Compound & Space group & Method & Remark & E$_f$ [eV/atom] & measured \\
\hline
SrZrGe$_2$O$_7$ & C2 & GGA-PBEsol & - & -2.51 & - \\
C$_{14}$H$_{19}$NO & C2 & r2SCAN+rVV10 & - & -0.15 & - \\
MgGeN2 & I-42d & r2SCAN+rVV10 & - & -0.76 & - \\
Ba$_4$Ir$_2$O$_9$ & P321 & r²SCAN & - & -2.10 & - \\
FrLuCuS$_3$ & Cmcm & r2SCAN+rVV10 & - & -1.47 & - \\
chalcopyrite ZnGeP$_2$ & I-42d & HSEsol & - & -0.27 & formation enthalpy -96.7 kJ/mol \\
CuCNSe & R3m & vdW-DF-cx & - & 0.40 & - \\
FeNi4Al3 & Cmmm & HSE & not the ground state; doubtful: it includes the strain energy of another functional's geometry & -0.56 & - \\
C15 ScAl$_2$ & - & HSE & - & -0.52 & formation enthalpy -141.6 kJ/mol (reaction calorimetry) \\
Sr2Pt6GeSi & C2/m & r²SCAN & - & -0.82 & - \\
CsIBr$_2$ & P6$_3$/mmc & GGA-PBEsol & - & -1.15 & - \\
SnGe$_3$ & P-4m2 & RPA@r2SCAN & - & 0.05 & - \\
FeB-type YNi & - & HSE & - & -0.39 & - \\
MgAs4 & P41212 & r²SCAN & - & -0.30 & formation enthalpy -126 kJ/mol (298 K) \\
LiTePSe & R3m & LDA & doubtful: it includes the strain energy of another functional's geometry & -0.22 & - \\
FePt$_3$Zn$_2$ & P4/mmm & GGA-PBEsol & - & -0.36 & - \\
Y$_2$TiRh$_4$Ge$_3$ & P-4m2 & r²SCAN & - & -0.95 & - \\
LaNi4Zn8 & I4/mmm & r²SCAN & - & -0.27 & - \\
Cr$_2$Rh$_8$Pt & C2/m & r²SCAN & - & -0.09 & - \\
AgCuIn$_2$Se$_4$ & I-42m & PET-OMAD-S (machine-learned potential) & - & -0.38 & - \\
La4Ti2ReO12 & R-3 & r2SCAN+U & - & -3.39 & - \\
NpCoC & P42/mmc & r²SCAN & - & -0.16 & - \\
Hf$_2$CoIn & P4/mmm & PET-OMat-S (machine-learned potential) & - & -0.25 & - \\
TbMoSi & Pmmn & r²SCAN & - & -0.58 & - \\
TlLa$_5$S$_8$ & I-4 & r²SCAN & - & -2.29 & - \\
Y$_2$Fe$_2$CP$_2$ & C2/m & r²SCAN & - & -0.89 & - \\
4H-InN & P6$_3$mc & r2SCAN+rVV10 & - & -0.14 & InN (wurtzite, P63mc): formation enthalpy -21 kJ/mol (298 K) \\
CaIr$_2$Si$_2$ & I4/mmm & r²SCAN & - & -1.02 & - \\
Ag$_3$CuTl$_4$Te$_8$ & P-4 & PET-OMat-S+D3(BJ) (machine-learned potential) & - & -0.04 & - \\
In$_2$Te$_3$ & Imm2 & r2SCAN+rVV10 & - & -0.41 & In2Te3 (F-43m): formation enthalpy -192 kJ/mol, or -0.398 eV/atom \\
LiScNbCoCu2Al3 & Pm & GGA-PBEsol & - & -0.25 & - \\
Li2Mn(SO4)2 & P21/c & r2SCAN+U & - & -2.00 & - \\